[r2SCAN] CaCu(SeO3)2 (C2/c): B0 = 57 GPa
[r²SCAN+rVV10] InNb₃Te₃ (No. 11): In 5s electron count per atom (filled states) = 1.7, centre of gravity of the occupied In 5s states with respect to the Fermi energy = -4.19 eV, In 5p electron count per atom (filled states) = 1.4, Nb 4d electron count per atom (filled states) = 4.3, centre of gravity of the occupied Nb 4d states with respect to the Fermi energy = -2.13 eV, Te 5s electron count per atom (filled states) = 1.7
[HSE06] Mg2Cd3S3Te2 (R3m), +1.6% uniaxial strain along [11-20]: minimum optical phonon frequency ω_min at the Γ point (imaginary modes negative) = 26.33 cm^-1
[r2SCAN] ScAgNiSn (No. 216): λe-ph = 0.427, mean free path le of conduction electrons at room temperature = 4.849 nm
[r²SCAN+rVV10] LaCe₃Th₂P₆ (No. 12): NN Ce–P separation = 2.93 Å, NN Th–P separation = 2.93 Å, NN La–P separation = 2.99 Å
[r²SCAN+rVV10] YSbTe (I4/mmm): real part of the dielectric function at 633 nm = 4.8, Im(ε) at 633 nm = 6.2
[r2SCAN] Cs₂BeF₄ (No. 62): rms atomic displacement of cesium per Cartesian direction at 298 K = 0.141 Å, rms atomic displacement of beryllium per Cartesian direction at 298 K = 0.126 Å, rms atomic displacement of fluorine per Cartesian direction at 298 K = 0.161 Å
[r²SCAN+rVV10] TiMo₂Se₄S₂ (No. 156): mass density = 5.51 g/cm^3
[r2SCAN] Sr₄Nd₄N₂H₇F₇ (No. 216) (remark: 4f moments left out): magnetization M = 0.00 μ_B/atom
[PBEsol] ordered Mg₀.₄Cd₀.₆S₀.₆Se₀.₄ (No. 160): B0 = 55 GPa
[OFR2] BaPtAuBi₂ (No. 11) (remark: doubtful: it includes the strain energy of another functional's geometry): ΔEf = -0.63 eV/atom
[r2SCAN] CaZrZn (No. 139): number of interstitial electrons per formula unit = 0.08